Calculated properties

r2SCAN run on FrOs₂O₆ (space group Fd3̄m) finished: states at the Fermi level = 0.27 per eV per atom
r2SCAN run on Ca₆Ir₅Al₇ (space group P6₃/mcm) finished: states at the Fermi level = 0.73 per eV per atom
r2SCAN run on FeNi₂Pt (space group P4/mmm) finished: states at the Fermi level = 0.55 per eV per atom
r2SCAN run on Li₄NiCuGa₂ (space group P4̄m2) finished: states at the Fermi level = 0.35 per eV per atom
r2SCAN run on Co₂Ru₂Ir₅ (space group P1̄) finished: states at the Fermi level = 1.06 per eV per atom
r2SCAN run on La₂ScZrPt₂ (space group Ibam) finished: states at the Fermi level = 0.90 per eV per atom
r2SCAN run on Zr₃Zn₄Sn₂ (space group C2/m) finished: states at the Fermi level = 0.19 per eV per atom
r2SCAN run on MgIn₂Ga₆ (space group P6/mmm) finished: states at the Fermi level = 0.33 per eV per atom
r2SCAN run on CdPd₃O₄ (space group Pm3̄n) finished: states at the Fermi level = 0.14 per eV per atom
r2SCAN run on Ni₄ZnAl₅ (space group P4/mmm) finished: states at the Fermi level = 0.30 per eV per atom
r2SCAN run on AuHf₄N₂S (space group P6̄m2) finished: states at the Fermi level = 0.31 per eV per atom
r2SCAN run on Y₃Zr₃IrTe₂ (space group P6̄2m) finished: states at the Fermi level = 0.79 per eV per atom